SnRb2Se2S in P-1 by r²SCAN+rVV10 => m*_DOS (electrons) 0.43 mₑ, effective density of states at the conduction band edge at 300 K 7.1e+18 cm⁻³, ΔE to next CB 0.35 eV, mh* 3.5 mₑ, mh* (DOS) 4.9 mₑ, effective density of states at the valence band edge at 300 K 2.7e+20 cm⁻³
Co7(TeO3)4Br6 in C2/c by r²SCAN+U => m*_DOS (electrons) 12 mₑ, effective density of states at the conduction band edge at 300 K 1e+21 cm⁻³, separation between the lowest conduction band and the next one of the same spin 0.00 eV, energy offset to the CBM of the other spin channel 0.31 eV, mh* 6.0 mₑ, mh* (DOS) 6.6 mₑ
Ba2As2S5 in Pca2_1 by r²SCAN+rVV10 => m*_DOS (electrons) 0.70 mₑ, effective density of states at the conduction band edge at 300 K 1.5e+19 cm⁻³, ΔE to next CB 0.00 eV, mh* 1.2 mₑ, mh* (DOS) 1.7 mₑ, effective density of states at the valence band edge at 300 K 5.7e+19 cm⁻³
α-P3N5 in C2/c by r2SCAN => m*_DOS (electrons) 2.4 mₑ, effective density of states at the conduction band edge at 300 K 9.5e+19 cm⁻³, ΔE to next CB 0.97 eV, mh* 1.0 mₑ, mh* (DOS) 1.1 mₑ, effective density of states at the valence band edge at 300 K 2.7e+19 cm⁻³
MnSrLi2Cl6 in R3 by r²SCAN+U => m*_DOS (electrons) 17 mₑ, effective density of states at the conduction band edge at 300 K 1.7e+21 cm⁻³, separation between the lowest conduction band and the next one of the same spin 0.00 eV, energy offset to the CBM of the other spin channel 0.23 eV, mh* 11 mₑ, mh* (DOS) 9.5 mₑ
SmTlTe2 in R-3m by r²SCAN+rVV10 => m*_DOS (electrons) 2.3 mₑ, effective density of states at the conduction band edge at 300 K 8.8e+19 cm⁻³, ΔE to next CB 0.79 eV, mh* 0.22 mₑ, mh* (DOS) 0.21 mₑ, effective density of states at the valence band edge at 300 K 2.5e+18 cm⁻³
CaSrTe4 in P4/nbm by r²SCAN+rVV10 => m*_DOS (electrons) 2.3 mₑ, effective density of states at the conduction band edge at 300 K 8.7e+19 cm⁻³, ΔE to next CB 0.09 eV, mh* 0.35 mₑ, mh* (DOS) 0.45 mₑ, effective density of states at the valence band edge at 300 K 7.5e+18 cm⁻³
C2O2N2Br2 in P2_12_12_1 by r²SCAN+rVV10 => m*_DOS (electrons) 16 mₑ, effective density of states at the conduction band edge at 300 K 1.6e+21 cm⁻³, ΔE to next CB 0.00 eV, mh* 3.7 mₑ, mh* (DOS) 3.7 mₑ, effective density of states at the valence band edge at 300 K 1.8e+20 cm⁻³
MnHgBr4 in R-3m by r²SCAN+U+rVV10 => m*_DOS (electrons) 0.32 mₑ, effective density of states at the conduction band edge at 300 K 4.4e+18 cm⁻³, separation between the lowest conduction band and the next one of the same spin 1.51 eV, energy offset to the CBM of the other spin channel 0.07 eV, mh* 2.3 mₑ, mh* (DOS) 3.1 mₑ
ScMnAgCl6 in P-31c by r²SCAN+U => m*_DOS (electrons) 4.0 mₑ, effective density of states at the conduction band edge at 300 K 2e+20 cm⁻³, separation between the lowest conduction band and the next one of the same spin 0.06 eV, mh* 2.7 mₑ, mh* (DOS) 3.2 mₑ, effective density of states at the valence band edge at 300 K 1.4e+20 cm⁻³
Tc2La3O10 in C2/m by r2SCAN => m*_DOS (electrons) 6.0 mₑ, effective density of states at the conduction band edge at 300 K 3.7e+20 cm⁻³, separation between the lowest conduction band and the next one of the same spin 0.03 eV, mh* 10 mₑ, mh* (DOS) 9.9 mₑ, effective density of states at the valence band edge at 300 K 7.9e+20 cm⁻³
BiCaO2I in Cmcm by r2SCAN => m*_DOS (electrons) 1.1 mₑ, effective density of states at the conduction band edge at 300 K 2.9e+19 cm⁻³, ΔE to next CB 0.50 eV, mh* 1.0 mₑ, mh* (DOS) 5.7 mₑ, effective density of states at the valence band edge at 300 K 3.4e+20 cm⁻³
MoPdSr2O6 in C2/m by r2SCAN => m*_DOS (electrons) 1.1 mₑ, effective density of states at the conduction band edge at 300 K 2.9e+19 cm⁻³, ΔE to next CB 0.96 eV, mh* 2.8 mₑ, mh* (DOS) 5.9 mₑ, effective density of states at the valence band edge at 300 K 3.6e+20 cm⁻³
IrAg3F6 in P2_1/c by r2SCAN => m*_DOS (electrons) 0.52 mₑ, effective density of states at the conduction band edge at 300 K 9.3e+18 cm⁻³, ΔE to next CB 1.53 eV, mh* 13 mₑ, mh* (DOS) 9.0 mₑ, effective density of states at the valence band edge at 300 K 6.7e+20 cm⁻³
Ca3UP4 in P2/c by r2SCAN => m*_DOS (electrons) 7.0 mₑ, effective density of states at the conduction band edge at 300 K 4.7e+20 cm⁻³, ΔE to next CB 0.04 eV, mh* 3.8 mₑ, mh* (DOS) 7.8 mₑ, effective density of states at the valence band edge at 300 K 5.4e+20 cm⁻³
C6H3N3O2S in P2_1/c by r²SCAN+rVV10 => m*_DOS (electrons) 8.3 mₑ, effective density of states at the conduction band edge at 300 K 6e+20 cm⁻³, ΔE to next CB 0.00 eV, mh* 6.0 mₑ, mh* (DOS) 7.3 mₑ, effective density of states at the valence band edge at 300 K 4.9e+20 cm⁻³